DFT results

crystal & space group & theory & result \\
\hline
rammelsbergite (NiAs$_{2}$) & Pnnm & PBEsol & unit-cell volume (Z = 2) 95.94 Å³ \\
Al$_{2}$MgO$_{4}$ spinel & - & r2SCAN+rVV10 & unit-cell volume 524.2 Å³; number of atoms in the cell 56; volume per atom 9.360 Å³ \\
MgBa$_{2}$Cl$_{6}$ & P$\bar{3}$1m & r2SCAN0 & unit-cell volume (Z = 1) 277.8 Å³ \\
Zn$_{3}$In$_{3}$Lu$_{2}$ & Pmm2 & PBE & unit-cell volume (8 atoms) 168.8 Å³ \\
HT-clinoenstatite MgSiO$_{3}$ & - & rigid-ion Morse (force field) & unit-cell volume (Z = 8) 441.6 Å³ \\
ordered Ga$_{0.2}$Al$_{0.8}$Sb & I$\bar{4}$ & r2SCAN & unit-cell volume 587.0 Å³; number of atoms in the cell 20 \\
PbGaCu$_{6}$ & Pmm2 & optB88-vdW & unit-cell volume (8 atoms) 115.3 Å³ \\
In2AlAs3 & Cc & r2SCAN & unit-cell volume 633.6 Å³; number of formula units Z 4; volume per atom 26.40 Å³ \\
beta-AlK$_{3}$F$_{6}$ & - & HSE06+D3 & unit-cell volume (Z = 10) 1482 Å³ \\
InAsSe3 & P63mc & r2SCAN+rVV10 & unit-cell volume 265.2 Å³; number of formula units Z 2 \\
IrNdGe$_{3}$ & I4mm & r2SCAN & unit-cell volume (10 atoms) 195.9 Å³ \\
Zn$_{4}$Te$_{3}$Se & P$\bar{4}$3m & LDA & unit-cell volume 205.1 Å³; number of formula units Z 1 \\